Calculated properties

## MgCd3S2Se2 (R3m, rhombohedral)
PET-OMat-S (machine-learned potential) results
minimum optical phonon frequency ω_min at the Γ point (imaginary modes negative): 30.56 cm^-1

## Cs2KRbAu2P2 (Pm), at 8 GPa
DFT-r2SCAN results
minimum optical phonon frequency ω_min at the Γ point (imaginary modes negative): 51.27 cm^-1

## Sr4Te3 (R-3m), -2% uniaxial strain along [11-20]
DFT-PBEsol results
minimum optical phonon frequency ω_min at the Γ point (imaginary modes negative): 38.06 cm^-1

## TiTeHI (R3m), on the lattice of TiSeHI
HSE06+D3 results
minimum optical phonon frequency ω_min at the Γ point (imaginary modes negative): 104.6 cm^-1

## TaWMoAs3 (R3, rhombohedral), in the unit cell of TaWMoP3
DFT-r2SCAN results
minimum optical phonon frequency ω_min at the Γ point (imaginary modes negative): 137.1 cm^-1

## Ba3HfZrTiO9 (P3m1), -1% biaxial strain in the (0001) plane
DFT-PBEsol results
minimum optical phonon frequency ω_min at the Γ point (imaginary modes negative): 83.87 cm^-1

## Rb2PtF4Cl2 (I4/mmm)
DFT-PBEsol results
minimum optical phonon frequency ω_min at the Γ point (imaginary modes negative): -50.25 cm^-1
⟨ε∞⟩: 2.773
mean long-wavelength refractive index: 1.665
birefringence (ne − no): 0.176

## Co2MnNiB2 (Fmm2, orthorhombic), [001], [100] shear strain component = +0.75%
DFT-PBEsol results
minimum optical phonon frequency ω_min at the Γ point (imaginary modes negative): 119.5 cm^-1

## Li4RaSb2 (R-3m, rhombohedral), -1% equibiaxial strain in (0001)
PET-MAD-S 1.6 (machine-learned potential) results
minimum optical phonon frequency ω_min at the Γ point (imaginary modes negative): 46.11 cm^-1

## Li3Ga (Fm-3m, cubic), at p = 3 GPa
BEEF-vdW results
minimum optical phonon frequency ω_min at the Γ point (imaginary modes negative): 248.2 cm^-1

## V2NiSi2 (Immm, orthorhombic)
PET-OMat-S (machine-learned potential) results
minimum optical phonon frequency ω_min at the Γ point (imaginary modes negative): 147.2 cm^-1

## CdCN2 (R-3m), -1.5% biaxial strain in the (11-20) plane
DFT-PBEsol results
minimum optical phonon frequency ω_min at the Γ point (imaginary modes negative): 199.5 cm^-1
Tr(κL)/3 at 300 K: 7.018 W/(m K)
κ_lat ⊥ c at 300 K: 6.154 W/(m K)
κph ∥ c at 300 K: 8.744 W/(m K)
average lattice thermal conductivity of the isotopically pure crystal at 300 K: 7.077 W/(m K)

## TaRh (P4/mmm, tetragonal), in the unit cell of TaPt
DFT-PBEsol results
minimum optical phonon frequency ω_min at the Γ point (imaginary modes negative): 122.8 cm^-1

## Mn2CoIn (F-43m), -1% biaxial strain in the (111) plane
DFT-PBEsol results
remark: not the ground state
minimum optical phonon frequency ω_min at the Γ point (imaginary modes negative): 153.7 cm^-1

## InAl3Ga3P4Sb3 (Cm, monoclinic), -3% equibiaxial strain in (001)
DFT-HSE06 results
minimum optical phonon frequency ω_min at the Γ point (imaginary modes negative): 37.31 cm^-1

## Zn4S3Se (P-4m2, tetragonal), at p = 16 GPa
DFT-PBEsol results
minimum optical phonon frequency ω_min at the Γ point (imaginary modes negative): 41.24 cm^-1
⟨ε∞⟩: 6.424
mean long-wavelength refractive index: 2.535
birefringence (ne − no): -0.004

## BiSb3O8 (C2, monoclinic), +1% equibiaxial strain in (001)
DFT-PBEsol results
minimum optical phonon frequency ω_min at the Γ point (imaginary modes negative): 55.41 cm^-1
⟨ε∞⟩: 5.587
mean long-wavelength refractive index: 2.364

## LiYAuGa (F-43m, cubic)
MACE-MPA-0 (machine-learned potential) results
minimum optical phonon frequency ω_min at the Γ point (imaginary modes negative): 114.0 cm^-1

## Ca3AsBrCl2 (P4/mmm, tetragonal)
DFT-PBEsol results
minimum optical phonon frequency ω_min at the Γ point (imaginary modes negative): 30.06 cm^-1
⟨ε∞⟩: 4.936
mean long-wavelength refractive index: 2.222

## BaAuZn2 (R-3m)
DFT-r2SCAN results
minimum optical phonon frequency ω_min at the Γ point (imaginary modes negative): 27.21 cm^-1

## Zr2Al (I4/mcm), +3% uniaxial strain along [100]
DFT-PBEsol results
minimum optical phonon frequency ω_min at the Γ point (imaginary modes negative): 74.62 cm^-1

## CoNi7Si2 (I4/mmm, tetragonal)
MACE-MPA-0 (machine-learned potential) results
remark: not the ground state
minimum optical phonon frequency ω_min at the Γ point (imaginary modes negative): 111.5 cm^-1

## FeRu3Ga12 (Amm2, orthorhombic), +3.6% equibiaxial strain in (001)
HISS results
minimum optical phonon frequency ω_min at the Γ point (imaginary modes negative): 67.10 cm^-1

## Mg3Pb4S7 (R-3m, rhombohedral), ε_[0001] = +2.25%, uniaxial
DFT-PBEsol results
minimum optical phonon frequency ω_min at the Γ point (imaginary modes negative): 30.81 cm^-1